Simulation summary

Q: What does DFT-PBE give for La2YLuO6 in P21/c?
A: The unit cell volume (20 atoms) is 301.6 Å³.

Q: What does DFT (r2SCAN) give for tetragonal Bi3O4Cl in P4/mmm, No. 123?
A: The unit-cell volume is 140.1 Å³ and the number of formula units Z is 1.

Task: estimate the MEAM (force field) result for Mn in Fm-3m.
Answer: cell volume (4 atoms) 50.07 Å³

Q: What does DFT (r2SCAN) give for NaCl-type BaSe?
A: The conventional cell volume (8 atoms) is 297.1 Å³.

Q: What does rev-vdW-DF2 give for trigonal VWZn in P3m1, No. 156?
A: The unit-cell volume (Z = 1) is 43.02 Å³.

Task: estimate the DFT (r2SCAN) result for Ta7Ru16Al9 in P4/mmm.
Answer: cell volume (32 atoms) 459.5 Å³

Q: What does PET-OMat-S (machine-learned potential) give for TiW3CN3 in P3m1?
A: The unit cell volume (8 atoms) is 82.78 Å³ and the volume per atom is 10.35 Å³.

Task: estimate the DFT (r2SCAN) result for hexagonal Cu6InSn in P-6m2, No. 187.
Answer: unit-cell volume (Z = 1) 111.7 Å³

Q: What does DFT-PBE give for CdI2-type RhTe2?
A: The cell volume V is 78.54 Å³ and the number of formula units Z is 1.

Task: estimate the PET-OMAD-S+D3(BJ) (machine-learned potential) result for tetragonal ZrSiSe in P4/nmm, No. 129.
Answer: cell volume V 103.6 Å³ and number of formula units Z 2

Task: estimate the MACE-MPA-0 (machine-learned potential) result for hexagonal Hf3RhNi2Al3 in P-62m, No. 189.
Answer: unit cell volume (Z = 1) 145.8 Å³

Q: What does DFT-PBEsol give for orthorhombic Hf2ZrTiO8 in Pmm2, No. 25?
A: The cell volume is 128.4 Å³ and the number of formula units Z is 1.

Task: estimate the DFT (r2SCAN) result for trigonal Dy2CF2 in P-3m1, No. 164.
Answer: unit cell volume 72.85 Å³ and number of atoms in the cell 5

Task: estimate the r²SCAN+D4 result for monoclinic ordered BiSbSe1.5Te1.5 in C2/m, No. 12.
Answer: cell volume V 623.1 Å³ and number of atoms in the cell 20

Task: estimate the r²SCAN+rVV10 result for monoclinic Rb3MnNp2Te6 in C2/m, No. 12.
Answer: volume of the unit cell (Z = 2) 878.6 Å³

Q: What does hybrid DFT (HSE06) give for hexagonal BaHSCl in P6_3mc, No. 186?
A: The unit cell volume is 216.9 Å³, the number of atoms in the cell is 8 and the volume per atom is 27.11 Å³.